Task: estimate the r2SCAN+U result for ScCoAgF₆ in P3̄1c, no. 163.
Answer: shear modulus 15.3 GPa, Young's modulus 41.7 GPa, Poisson ratio 0.37, density 4.18 g/cm³, hydrostatic bulk modulus 42.7 GPa and universal anisotropy index 1.4

Task: estimate the HSE06 with spin–orbit coupling result for In0.3125Al0.25Ga0.4375As/Si0.03125Ge0.96875 on GaAs(110) (remark: this method failed a lab check: barrier for electrons).
Answer: electron barrier from the first layer into the second -0.0269 eV

Task: estimate the LDA+U result for AlCuI₄ in I4̄, no. 82.
Answer: mean electronic relative permittivity 4.227, long-wavelength refractive index (mean over directions) 2.056 and birefringence (extraordinary less ordinary index) 0.065

Task: estimate the r²SCAN result for Au₆Ag₅Mn in Immm, no. 71.
Answer: nearest neighbours (Mn–Au) 2.83 Å, nearest neighbours (Ag–Au) 2.86 Å and nearest neighbours (Ag–Ag) 2.88 Å

Q: What does HSE06 with spin–orbit coupling give for electrons in Li2Ti6O13 in C2/m (remark: The electrons are so heavy that they may hop rather than move in bands, which the calculation assumes)?
A: The highest power factor over relaxation time (300 K) is 11 ×10¹⁰ W/(m K² s), the highest power factor over relaxation time (600 K) is 13 ×10¹⁰ W/(m K² s) and the highest power factor over relaxation time (900 K) is 15 ×10¹⁰ W/(m K² s).

Task: estimate the r²SCAN result for Au₃Cu₂Pd₇ in Fmmm, no. 69.
Answer: mean Bader charge (Pd) -0.01 e, mean Bader charge (Cu) 0.38 e and mean Bader charge (Au) -0.22 e

Q: What does r²SCAN give for Sc6MoO12 in R-3 (at 600 K)?
A: The lattice thermal conductivity within one 100 nm grain (a) is 2.5 W/(m K), the lattice thermal conductivity within one 100 nm grain (b) is 2.5 W/(m K) and the lattice thermal conductivity within one 100 nm grain (c) is 3.1 W/(m K).

Task: estimate the r²SCAN result for Au₈Ag₂Y in C2/m, no. 12.
Answer: states at Fermi level with spin-orbit coupling 0.28 per eV per atom

Q: What does isotropic Eliashberg theory in r2SCAN give for Ti4CO in I-4m2 (spin-orbit: if heavy)?
A: The superconducting temperature by isotropic Eliashberg theory is 1.6 K.

Q: What does r²SCAN give for ZnCa₃Ge₃ in Imm2, no. 44?
A: The formation energy is -0.7 eV per atom.

Task: estimate the optB86b-vdW result for olivine NiLiPO₄ (remark: in its own antiferromagnetic order).
Answer: net magnetic moment 0.0 μB per atom

Q: What does r2SCAN+rVV10 with HSE06 band edges give for 4H SiC(0001)A grown on monoclinic MnPS₃(001)?
A: The valence offset (film less substrate) is -0.158 eV and the conduction offset (film less substrate) is -0.00392 eV.